First-principles data

| compound | space group | case | functional | remark | formation energy [eV] |
|---|---|---|---|---|---|
| Au2GeS3 | Cmc21 | neutral S vacancy (V_S), Wyck. 8b, frac. coords. 0.16 0.22 0.26, S-rich environment | r²SCAN+rVV10 | - | 1.3 |
| AgCd2InSe2S2 | Cm | neutral Se vacancy (V_Se), Se-rich chemical potentials | r²SCAN+rVV10 | - | 1.8 |
| barium vanadium oxide (BaV3O8) | P21/m | neutral Ba vacancy (Vac_Ba), Ba-rich chemical potentials | r²SCAN+U | - | 8.1 |
| ordered GeS0.375Te0.625 | Pm | neutral H interstitial defect (H_i), 32-atom cell, chemical potentials of the pure elements | vdW-DF3-opt2 | doubtful: it includes the strain energy of another functional's geometry | 1.2 |
| magnesium ruthenium arsenide (MgRuAs) | P-62m | neutral As vacancy (V_As) (next to 3 Mg and 6 Ru), 54-atom cell, chemical potentials of the pure elements | DFT-HSE06 | doubtful: it includes the strain energy of another functional's geometry | 3.4 |
| KNa2Ag3P2 | R-3m | neutral Na interstitial, 32-atom cell, from the pure elements | optB86b-vdW | doubtful: it includes the strain energy of another functional's geometry | 1.0 |
| Ti4TaV3Si8 | Pmm2 | neutral V-on-Ti antisite (site 4 of 4), 32-atom cell, from the pure elements | r²SCAN+SOC | doubtful: it includes the strain energy of another functional's geometry | 0.4 |
| Gd3Al5O12 | Ia-3d | neutral Al vacancy, Al-rich | DFT-r2SCAN | - | 12.1 |
| ordered TaW4.5Mo0.5 | I4/mmm | neutral W vacancy (V_W) (site 1 of 4), 24-atom cell, chemical potentials of the pure elements | DFT-HSE06 | doubtful: it includes the strain energy of another functional's geometry | 4.3 |
| CaPtSiO5 | Pbam | neutral O vacancy, O-rich | DFT-r2SCAN | - | 2.5 |
| ordered In0.5Ga0.5Se0.875Te0.125 | P1 | neutral Ga vacancy (V_Ga) (site 2 of 4), 32-atom cell, chemical potentials of the pure elements | r²SCAN+rVV10 | - | 2.4 |
| niobium selenide (Nb5Se4) | I4/m | neutral Nb vacancy (V_Nb), Wyckoff position 8h (0.3, 0.37, 0), in the Nb-rich limit | DFT-r2SCAN | - | 0.1 |
| BaCoP2O7 | P-1 | neutral Co vacancy (V_Co), Co-rich chemical potentials | r²SCAN+U | - | 5.0 |
| C15 YbAl2 | - | neutral O interstitial defect (O_i), ytterbium-rich, 24 atoms/cell | r²SCAN+D3(BJ)-ATM | - | -3.8 |
| palladium indium arsenide (Pd3InAs) | P1 | neutral Pd vacancy (V_Pd) (site 6 of 6), 30-atom cell, chemical potentials of the pure elements | PET-OMat-S (machine-learned potential) | - | 1.3 |
| ordered Cd0.25Zn0.75Te | P-43m | neutral Cd vacancy (V_Cd), Cd-rich chemical potentials | r²SCAN+rVV10 | - | 2.5 |